DFT results

CuNi6Pt12 (R-3)
functional: r²SCAN
net magnetic moment: 0.5 μB per atom